Simulation summary

Q: What does WC give for Ca3GaO in Pm-3m, #221?
A: The unit cell volume (Z = 1) is 106.4 Å³ and the volume per atom is 21.28 Å³.

Q: What does r²SCAN give for MgPo in F-43m, #216?
A: The unit cell volume is 295.0 Å³ and the number of atoms in the cell is 8.

Task: estimate the PET-OMat-S (machine-learned potential) result for NaFeF6 in R-3, #148.
Answer: unit cell volume (hexagonal axes, 24 atoms) 319.0 Å³ and volume per atom 13.29 Å³

Task: estimate the PET-MAD-S 1.6 (machine-learned potential) result for MgCdS2 in Cm, #8.
Answer: unit cell volume 383.3 Å³, number of formula units Z 4 and volume per atom 23.96 Å³

Task: estimate the PBEsol result for AgNbO3 in Pm-3m.
Answer: unit cell volume 61.55 Å³ and number of formula units Z 1

Task: estimate the r²SCAN result for LiZrNO in Pmmn.
Answer: unit cell volume (Z = 2) 87.37 Å³ and volume per atom 10.92 Å³

Q: What does r²SCAN give for BaSn2 in P-3m1?
A: The unit cell volume is 107.8 Å³ and the number of atoms in the cell is 3.

Task: estimate the r²SCAN result for Hg2AuGaO4 in P2/m.
Answer: unit cell volume 120.0 Å³ and number of formula units Z 1